rhombohedral HfNbS6Sn in R3, no. 146 / r²SCAN+rVV10 / elastic constant C33: 34.13 GPa / elastic constant C44: 10.56 GPa / ν_VRH: 0.227
rhombohedral BaH4Ti in R-3m, no. 166 / HSE / elastic constant C33: 170.5 GPa / elastic constant C44: 47.79 GPa / ν_VRH: 0.268 / polycrystalline longitudinal sound velocity: 4.827 km s⁻¹ / polycrystalline shear wave velocity: 2.718 km s⁻¹ / Debye temperature derived from elastic moduli: 397.3 K
YCu2 in Imma / SCAN / elastic constant C33: 126 GPa / elastic constant C44: 15.1 GPa / elastic constant C66: 11.9 GPa
L12 scandium trialuminide / r²SCAN0 / elastic constant C33: 211 GPa / elastic constant C44: 85.7 GPa / elastic constant C66: 85.7 GPa